With SevenNet-0 (machine-learned potential), we obtain for NiPt intermetallic (R-3m) a unit cell volume (hexagonal axes) of 81.01 Å³, a number of formula units Z of 3 and a volume per atom of 13.50 Å³.